compound & symmetry & theory & result \\
\hline
CsKS & F-43m & PET-OMat-S+D3(BJ) (machine-learned potential) & lowest zone-center optical phonon frequency (negative if imaginary) 93.25 cm-1 \\
monoclinic Cs$_{2}$Mg(SCN)$_{4}$·2H$_{2}$O & C2/c & r2SCAN+rVV10 & mean onsite force constant of the cesium atoms 32 N/m; mean onsite force constant of the magnesium atoms 156 N/m; mean onsite force constant of the carbon atoms 761 N/m; mean onsite force constant of the oxygen atoms 588 N/m; mean onsite force constant of the nitrogen atoms 609 N/m; mean onsite force constant of the hydrogen atoms 278 N/m \\